Calculations on Ta (No. 191) with r²SCAN yield a unit cell volume (7 atoms) of 130.6 Å³.
With r2SCANh, we obtain for Mg8Hg3ZnS12 (P1) a conventional cell volume (Z = 1) of 553.2 Å³.
With r²SCAN, we obtain for CsZr₁₈Se₂₀ (No. 25) a unit cell volume of 1716 Å³ and a number of formula units Z of 2.
With r²SCAN, we obtain for CaPtAl (Pnma) a volume of the unit cell of 238.8 Å³, a number of formula units Z of 4 and a volume per atom of 19.90 Å³.
With r²SCAN, we obtain for BaSrAg (I4mm) a unit cell volume of 244.6 Å³ and a number of atoms in the cell of 6.
Calculations on SrHgO₂ (No. 166) with r²SCAN yield a cell volume V (hexagonal axes, Z = 3) of 244.9 Å³.
Calculations on Hg₂BiSbO₆ (No. 148) with r²SCAN yield a unit cell volume (hexagonal axes) of 422.1 Å³ and a number of formula units Z of 3.
Calculations on W₄S₂Se₃Te₃ (No. 156) with rVV10 yield a cell volume V of 269.2 Å³, a number of formula units Z of 1 and a volume per atom of 22.43 Å³.
Calculations on Pd₂SnSe₃ (No. 164) with r²SCAN yield a unit cell volume of 254.8 Å³ and a number of atoms in the cell of 12.
Calculations on Sc₃Se₂S (No. 71) with r²SCAN yield a unit cell volume (Z = 2) of 235.4 Å³.
With r²SCAN, we obtain for CrCo5 (Pm) (remark: doubtful) a unit cell volume of 65.14 Å³ and a number of formula units Z of 1.
With HSE, we obtain for Ba₃SbBO₃ (No. 194) a conventional cell volume of 395.5 Å³, a number of atoms in the cell of 16 and a volume per atom of 24.72 Å³.
Calculations on Re₃Pt₁₂Co (No. 123) with GGA-PBEsol yield a conventional cell volume (Z = 1) of 234.4 Å³.
With optB88-vdW, we obtain for Ti₂IrSi₂ (No. 71) a cell volume V (Z = 2) of 149.4 Å³.
Calculations on Pt₂CoAl₃ (No. 123) with PET-OMat-S (machine-learned potential) yield a volume of the unit cell of 81.99 Å³ and a number of atoms in the cell of 6.
Calculations on TiIr₂NbO₈ (No. 65) with GGA-PBE yield a unit cell volume (24 atoms) of 269.2 Å³.
Calculations on NbCrMo₄ (No. 10) with PET-OMat-S (machine-learned potential) yield a unit cell volume of 93.09 Å³ and a number of atoms in the cell of 6.
With r²SCAN, we obtain for PdPt₄Ni₃ (No. 139) a unit cell volume of 219.0 Å³ and a number of formula units Z of 2.
Calculations on Lu₂Se₃ (No. 148) with SevenNet-l3i5 (machine-learned potential) yield a unit cell volume (hexagonal axes) of 847.9 Å³ and a number of atoms in the cell of 30.
Calculations on antifluorite Rb₂Te (No. 225) with r²SCAN yield a volume of the conventional unit cell (12 atoms) of 624.7 Å³.
Calculations on CsAlSe₃ (No. 9) with r²SCAN yield a unit-cell volume of 678.5 Å³ and a number of atoms in the cell of 20.
With PET-OMAD-S (machine-learned potential), we obtain for Al₂TeSe₄ (No. 87) a volume of the unit cell of 350.5 Å³ and a number of atoms in the cell of 14.
Calculations on CsTaO2(OH)2 (P31m) with r²SCAN yield a unit cell volume of 314.4 Å³ and a number of formula units Z of 3.
With rev-vdW-DF2, we obtain for rock-salt ZrN (Fm-3m) a cell volume V of 97.06 Å³, a number of atoms in the cell of 8 and a volume per atom of 12.13 Å³.